Task: estimate the DFT-r2SCAN result for LiNb3O8 (No. 14).
Answer: hole mass (at 5° from the normal to the ab plane) 3.4 m_e, hole mass (along b) 4.2 m_e and hole mass (at 5° from a) 13 m_e

Task: estimate the r2SCAN+rVV10 result for Ba2Sn3Bi4 (No. 2).
Answer: mean interband ε2 from 800 to 2500 nm 32

Task: estimate the DFT-HSE06 result for In2Ga3P3S3 (No. 25).
Answer: volume 23.4 Å³/atom

Q: What does WC give for HfTi4S4Se6 (No. 156) (remark: doubtful: it includes the strain energy of another functional's geometry)?
A: The formation energy is -1.31 eV/atom.